Simulation summary

formula & space group & case & method & conduction band minimum below the vacuum level [eV] \\
\hline
Zn$_{2}$SnGeP$_{4}$ & I$\bar{4}$, tetragonal & (101) facet, outermost layer Zn, subsurface P, from the bulk band edges & r2SCAN & 3.77 \\